crystal  symmetry  functional  result
tetragonal Mo2Si  No. 140  PET-MAD-S 1.6 (machine-learned potential)  conventional cell volume (Z = 4) 172.1 Å³
M-YTaO4  C2/c  DFT (r2SCAN)  cell volume V 294.2 Å³; number of formula units Z 4
fluorite-type ScH2  Fm-3m  DFT (PBEsol)  cell volume 105.5 Å³; number of formula units Z 4
tetragonal FeGa2Se4  No. 121  hybrid DFT (HSE06)  unit cell volume 346.2 Å³; number of atoms in the cell 14